Crystal & Space group & Functional & Unit-cell volume (Z = 4) [Å³] & Volume per atom [Å³] \\
\hline
VSi & P2_13, No. 198 & HSE06 hybrid DFT & 103.0 & 12.88 \\